## MoNbTa2C3 [Pm]
PET-OMat-S (machine-learned potential) results
volume of the unit cell: 171.1 Å³
number of formula units Z: 2

## Ti2CN [I4_1/amd]
DFT-r2SCAN results
volume of the unit cell: 156.6 Å³
number of atoms in the cell: 16

## YCa3Te4 [Cmmm]
PET-OMAD-S (machine-learned potential) results
volume of the unit cell: 481.0 Å³
number of formula units Z: 2

## Y3Ru2Ga3 [Cmcm]
DFT-r2SCAN results
volume of the unit cell (32 atoms): 647.7 Å³

## Ge2N2O [Imm2]
MACE-MPA-0+D3(BJ) (machine-learned potential) results
volume of the unit cell (Z = 2): 136.9 Å³

## Pt3CaSrO8 [R3m]
WC results
volume of the unit cell (hexagonal axes, 39 atoms): 534.5 Å³
volume per atom: 13.70 Å³

## Pu3Ru2Ag [P4/mmm]
DFT-PBE results
volume of the unit cell (Z = 2): 251.8 Å³
volume per atom: 20.98 Å³

## MgScPdZn [Imm2]
SevenNet-0 (machine-learned potential) results
volume of the unit cell: 140.7 Å³
number of formula units Z: 2

## FeAl4N5 [I-4]
DFT-r2SCAN results
volume of the unit cell (20 atoms): 213.4 Å³

## cadmium telluride (CdTe)
DFT-PBEsol results
volume of the unit cell (Z = 4): 273.7 Å³

## LiVN2 [I-42d]
DFT-HSE06 results
volume of the unit cell: 178.2 Å³
number of formula units Z: 4
volume per atom: 11.14 Å³

## PbCuTm [P6_3mc]
DFT-r2SCAN results
volume of the unit cell: 129.4 Å³
number of formula units Z: 2

## K3Rb2S3 [I4/m]
r2SCAN+rVV10 results
volume of the unit cell (32 atoms): 932.2 Å³

## Mn5KO10 [C2/m]
r2SCAN+U results
volume of the unit cell: 472.0 Å³
number of formula units Z: 2
volume per atom: 14.75 Å³

## AgRaLiAs2 [F222]
DFT-HSE06 results
volume of the unit cell: 472.3 Å³
number of atoms in the cell: 20

## CuFrS3 [C2/c]
r2SCAN+rVV10 results
volume of the unit cell: 502.8 Å³
number of formula units Z: 4
volume per atom: 25.14 Å³

## Zn2MgTe3 [Cmc2_1]
PET-OMat-S (machine-learned potential) results
volume of the unit cell: 748.1 Å³
number of atoms in the cell: 24

## Nb2TaN3 [Pmn2_1]
DFT-r2SCAN results
volume of the unit cell (12 atoms): 130.2 Å³

## beryllium aluminate (BeAl2O4) [P2_1/m]
MACE-MPA-0 (machine-learned potential) results
volume of the unit cell: 149.0 Å³
number of atoms in the cell: 14

## Ti3Cu2Al [P4/mmm]
DFT-r2SCAN results
volume of the unit cell (6 atoms): 88.29 Å³

## SnAgLa2 [Fm-3m]
AM05 results
volume of the unit cell: 452.1 Å³
number of atoms in the cell: 16

## La16NaKGe8Te9 [P3m1]
DFT-r2SCAN results
volume of the unit cell: 1168 Å³
number of atoms in the cell: 35
volume per atom: 33.38 Å³

## BaZrS3 [P63/mmc]
DFT-PBEsol results
volume of the unit cell: 243.4 Å³
number of atoms in the cell: 10

## aluminum diboride (AlB2) [P6/mmm]
DFT-PBEsol results
volume of the unit cell: 25.40 Å³
number of formula units Z: 1